Calculated properties

DFT (PBEsol) run on LiLa2NbO6 [R3] finished: cell volume (hexagonal axes, Z = 3) = 372.6 Å³